First-principles data

According to r²SCAN, rhombohedral TiTa(PO4)3 (R3c) has a wavenumber ν̃ of the most intense IR line of 945 cm-1, an absolute infrared intensity of the most intense band of 5761 km/mol, a sum of infrared (IR) band intensities of 28365 km/mol and a max. polar LO freq. of 1270 cm-1.